Simulation summary

the Mo-Pt compound MoPt₃ (R3̄m) was studied in EAM (force field), where its lowest zone-center optical phonon frequency (negative if imaginary) equals 45.31 1/cm.
Within r²SCAN+rVV10 shifted to the HSE06 gap, Cd2 S1 Se2 Zn1 (Cmc2₁) is found to have a refractive index along the a axis at 589 nm of 2.71, an index of refraction along b at a wavelength of 589 nm of 2.71 and a nc(589 nm) of 2.66.
Within MACE-MPA-0 (machine-learned potential), the palladium phosphide Pd₅P (C2/m) is found to have a modulus of rigidity (Hill average) of 24.39 GPa, an E_VRH of 69.00 GPa, a Hill-averaged Poisson ratio of 0.414, a vL (polycrystal) of 4.033 km s⁻¹, a polycrystalline transverse sound velocity of 1.542 km s⁻¹ and a Debye characteristic temperature from elastic data of 210.2 K.
Within DFT-LDA, As2 Ge1 Sn1 Te4 Ti4 (I4̄2m) (remark: doubtful: the cell and its end members may not have kept one structure) is found to have an enthalpy of mixing ΔH_mix from the P4̄m2 end members Ti₂GeAsTe₂ and Ti₂SnAsTe₂ of 5.369 meV/atom.
Ti₂GaC MAX phase (P6₃/mmc) (+1.2% uniaxial strain along [0001]) was studied in MS-PBEl, where its atomic volume equals 13.8 Å^3/atom.
Within DFT (r2SCAN), the Sc-Ir-Sn compound Sc₆IrSn₂ (P6̄2m) is found to have a resistivity × MFP, worst axis of 47.5 ×10⁻¹⁶ Ω m² and a transport spin polarization Pt of 5 %.
Within DFT (r2SCAN), the (110) surface of Zr2Au2In (P4/mbm) (ending in half a plane of Zr over 2 In and, on the other side, ending in half a plane of Zr over Au) is found to have a γ_avg of 1.54 J m⁻² and an average isotropic surface stress (positive = tensile) of 2.8 N/m.
Within DD-RSH-CAM with spin-orbit coupling, Sc2ZrO5 (Cmcm) is found to have a calculated difference between the lowest direct and fundamental band gaps (E_dir − Eg) in DD-RSH-CAM of 0.11 eV.